Computed values

Ga4AlAs3Sb2 [R3m, No. 160]
functional: PET-OMAD-S+D3(BJ) (machine-learned potential)
volume: 24.2 Å³ per atom